We ran PET-OMAD-S (machine-learned potential) on cubic VCr (Pm-3m) and found that its cell volume V (2 atoms) is 23.77 Å³ and its volume per atom is 11.88 Å³.

When orthorhombic Ti3WPd2 (Cmmm) is calculated with r²SCAN, the cell volume V is 187.2 Å³, the number of formula units Z is 2 and the volume per atom is 15.60 Å³.